Simulation summary

Task: estimate the r²SCAN+rVV10 result for a film of tetragonal MgAs₄(100) on trigonal Si₃N₄(10-10).
Answer: interfacial work of separation 1.19 J/m^2, shortest nearest-neighbour distance across the interface 1.97 Å and dipole-induced potential shift at the interface -0.86 eV

Q: What does r²SCAN+rVV10 give for a film of hexagonal CdS(10-10) on orthorhombic Ag₃PSe₄(010)?
A: The interfacial work of separation is 0.689 J/m^2, the shortest nearest-neighbour distance across the interface is 2.49 Å and the dipole-induced potential shift at the interface is 0.373 eV.